Simulation summary

Rb2K2HgP2 (space group R-3m) by BEEF-vdW (remark: without LO-TO splitting) → ω_max(Γ) 296 cm-1
L12 AlCu3, dilute Mn solute by r2SCAN (remark: it replaces Cu; with a chemical potential of -0.06 eV for the replaced atom) → heat of solution ΔH_sol from the pure element 0.14 eV
intermetallic Ta3Nb6W (space group #11) by r2SCAN → tungsten electric field gradient (V_zz) -2.45 ×10²¹ V/m², EFG asymmetry parameter η at the W site 0.94
palladium iridium fluoride (PdIr2F9) (space group #150) by r2SCAN → average phonon frequency of the Pd atoms 126 cm-1, average phonon frequency of the Ir atoms 188 cm-1, average phonon frequency of the F atoms 320 cm-1
rubidium manganese bromide (Rb3Mn2Br7) (space group #139) by r²SCAN+U+rVV10 and HSE06 → electronic dielectric constant 3.14, ionic contribution to the dielectric constant 5.66, index of refraction 1.77, refractive index anisotropy (Δn) 0.030, normal-incidence reflectance below the band gap 0.077, α_e 38.5 Å³ per formula unit
YPt5Sb (space group P4/mmm) by r2SCAN → ΔE_f -0.78 eV per atom
L21 AlZrCu2 by isotropic Eliashberg theory in r²SCAN → superconducting critical temperature T_c from the isotropic Eliashberg equations 0.1 K
intermetallic Ni2AuZn8 (space group #12) by r2SCAN → real dielectric function ε_1(633 nm) -8.7, optical dielectric constant (imaginary part, 633 nm) 24
indium telluride (In7Te10) (space group #155), holes by r²SCAN + SOC (remark: The undoped crystal's own electrons and holes change the coefficient by 10 μV/K or more up to 10¹⁸ per cm³ at 900 K, and the second set's often at heavier doping and lower temperature too. Those values hang on the gap, and on giving electrons and holes the same relaxation time. r2SCAN usually makes a gap too narrow. In the DFT code and without spin-orbit coupling, HSE06 gives these bands a gap of 1.72 eV) → (S²σ/τ)_max at room temperature 5.1 ×10¹⁰ W/(m K² s), (S²σ/τ)_max at T = 600 K 5.8 ×10¹⁰ W/(m K² s), (S²σ/τ)_max at T = 900 K 5.6 ×10¹⁰ W/(m K² s)
double perovskite WMnBa2O6 by r2SCAN → ΔE_f -2.79 eV per atom
Fm-3m PbSe(111) on R-3c Fe2O3(0001) by r²SCAN+rVV10 → interface separation energy 0.88 J/m², shortest film–substrate distance 2.41 Å, interface dipole 0.67 eV
intermetallic LaPd2Ag3 (space group #191) by SevenNet-l3i5 (machine-learned potential) (remark: without LO-TO splitting) → ω_max(Γ) 218 cm-1
YInB2O6 (space group #148) by r2SCAN → volume per atom 11.2 Å³ per atom
yttrium gallium nitride (Y6Ga2N) (space group #225) by r2SCAN → volume per atom 23.9 Å³ per atom
hafnium titanium molybdenum nitride (HfTi2MoN4) (space group #164) by PBEsol → electronic DOS in a window of about ±0.4 eV centered on the Fermi energy 0.486 states/eV per atom
barium lead tin chloride (BaPbSn2Cl8) (space group #2) by r²SCAN+rVV10 → Bader volume averaged over Ba sites 28.2 Å^3, Bader volume averaged over Pb sites 24.8 Å^3, Bader volume averaged over Sn sites 25.6 Å^3, Bader volume averaged over Cl sites 34.0 Å^3